DFT results

Boltzmann equation in r²SCAN, with Mg's mass set to 60 gives pyrite-type MgSe₂ (temperature: 300, mass of: Mg, mass: 60.0) a wave-like tunneling fraction of the lattice thermal conductivity at 300 K from the Boltzmann transport equation in r2SCAN with the mass of one element altered of 4.41 %, a four-phonon contribution to the total scattering rate of heat-carrying phonons at 300 K with one element's mass modified (BTE, r2SCAN) of 8.0 %, a phonon mean free path at 50% cumulative lattice thermal conductivity at 300 K (BTE, r2SCAN, one element's mass changed) of 32.5 nm, a κph,a (300 K, r2SCAN BTE, modified mass for one atomic species) of 4.60 W m-1 K-1, a phonon thermal conductivity along the b axis at T = 300 K from r²SCAN Boltzmann transport calculations with the mass of one atomic species modified of 4.60 W m-1 K-1 and a lattice thermal conductivity along the c axis at 300 K (BTE, r2SCAN, one element's mass modified) of 4.60 W m-1 K-1. Boltzmann equation in r²SCAN, with La's mass set to 24.3 predicts that LaRhTeO₆ [#163] (temperature: 300, mass of: La, mass: 24.3) has a wave-like tunneling fraction of the lattice thermal conductivity at 300 K from the Boltzmann transport equation in r2SCAN with the mass of one element altered of 4.78 %, a four-phonon contribution to the total scattering rate of heat-carrying phonons at 300 K with one element's mass modified (BTE, r2SCAN) of 2.9 %, a phonon mean free path at 50% cumulative lattice thermal conductivity at 300 K (BTE, r2SCAN, one element's mass changed) of 34.1 nm, a κph,a (300 K, r2SCAN BTE, modified mass for one atomic species) of 14.14 W m-1 K-1, a phonon thermal conductivity along the b axis at T = 300 K from r²SCAN Boltzmann transport calculations with the mass of one atomic species modified of 14.14 W m-1 K-1 and a lattice thermal conductivity along the c axis at 300 K (BTE, r2SCAN, one element's mass modified) of 7.78 W m-1 K-1.